Calculated properties

| Crystal | Symmetry | Method | Result |
|---|---|---|---|
| Br2Cu3Se | Imm2 | DFT-r2SCAN | cell volume 264.1 Å³; number of atoms in the cell 12 |
| ZnSiP2 | P-4m2 | vdW-DF3-opt2 | cell volume 75.89 Å³; number of atoms in the cell 4 |
| Ba3Ta3O6(BO3)2 | P-62m | DFT-r2SCAN | unit-cell volume 273.6 Å³; number of atoms in the cell 20 |
| BaFe2HfO6 | R3 | PET-OMat-S+D3(BJ) (machine-learned potential) | unit-cell volume (hexagonal axes) 378.1 Å³; number of atoms in the cell 30 |
| BaIrO3 | P63mc | DFT-r2SCAN | volume of the unit cell (10 atoms) 147.3 Å³ |
| Pr2SiZn | P4/mmm | SevenNet-0 (machine-learned potential) | cell volume V 99.79 Å³; number of formula units Z 1 |
| HgSSeZn | Cc | DFT-PBEsol | unit cell volume 379.1 Å³; number of formula units Z 4 |
| Cd6STe5 | P-3m1 | DFT-PBEsol | unit-cell volume 308.3 Å³; number of atoms in the cell 12; volume per atom 25.70 Å³ |
| BaCaO6Ti2 | I-42m | DFT (LDA) | volume of the conventional unit cell 232.9 Å³; number of atoms in the cell 20 |
| magnesite (CMgO3) | - | optB88-vdW | unit-cell volume (hexagonal axes) 285.0 Å³; number of formula units Z 6 |
| CN2NbZr2 | P3m1 | DFT-PBE | unit cell volume (Z = 1) 71.29 Å³ |
| Rh7Pt2 | P-31m | DFT-r2SCAN | cell volume 126.6 Å³; number of atoms in the cell 9 |
| ordered Sn0.5Si0.5O2 | I41md | SCAN | volume of the conventional unit cell (24 atoms) 238.6 Å³ |
| Mg2SSe | R-3m | DFT (LDA) | unit cell volume (hexagonal axes) 218.5 Å³; number of formula units Z 3 |
| Cl6PdPt | P-1 | r2SCAN+rVV10 | unit-cell volume 174.9 Å³; number of atoms in the cell 8; volume per atom 21.86 Å³ |
| C11H16Cl2CuN4 | P-1 | r2SCAN+rVV10 | unit-cell volume 635.8 Å³; number of formula units Z 2; volume per atom 9.350 Å³ |
| GeLi4O4Zn | C2/m | DFT-PBEsol | volume of the conventional unit cell 203.0 Å³; number of atoms in the cell 20 |
| CaMg2Cd2 | I4/mmm | DFT (LDA) | volume of the conventional unit cell 238.9 Å³; number of formula units Z 2 |
| Sr3Cd2P4 | C2/m | PET-OMat-S+D3(BJ) (machine-learned potential) | unit cell volume 432.7 Å³; number of atoms in the cell 18; volume per atom 24.04 Å³ |
| F2LiNa | P3m1 | r2SCAN+rVV10 | volume of the conventional unit cell 45.24 Å³; number of formula units Z 1 |
| Cl4NaTl3 | I-43m | r2SCAN+rVV10 | unit-cell volume 430.9 Å³; number of formula units Z 2 |
| Ge2NbSi2Ti3 | Pmmm | PET-MAD-S 1.6 (machine-learned potential) | cell volume (Z = 1) 123.5 Å³; volume per atom 15.44 Å³ |
| phi-AgIn2 | I4/mcm | DFT-r2SCAN | unit cell volume (12 atoms) 269.6 Å³ |
| wurtzite InSb | P63mc | DFT (LDA) | unit cell volume (4 atoms) 132.9 Å³ |
| Hf3N4Sc2 | P-3m1 | PET-OMAD-S (machine-learned potential) | conventional cell volume 112.6 Å³; number of formula units Z 1; volume per atom 12.51 Å³ |
| Fe3Ni2Pd3Pt2 | Pm | EAM (force field) | unit cell volume 128.2 Å³; number of formula units Z 1 |
| Pd12Ti3Zr | P-3m1 | r2SCAN+SOC | cell volume V 241.3 Å³; number of formula units Z 1; volume per atom 15.08 Å³ |
| Cu5In3O4 | C2 | SevenNet-l3i5 (machine-learned potential) | cell volume (Z = 2) 388.0 Å³ |
| Zr7Pt3 | P63mc | DFT-r2SCAN | unit-cell volume (Z = 2) 432.6 Å³ |
| IrTa | Cmcm | r2SCAN+rVV10 | unit cell volume (Z = 4) 130.1 Å³ |
| Cd2Nb2O7 | C2/m | WC | cell volume V 338.0 Å³; number of atoms in the cell 22 |
| Al3CuTi | P3m1 | PET-MAD-S 1.6 (machine-learned potential) | cell volume V 81.39 Å³; number of formula units Z 1 |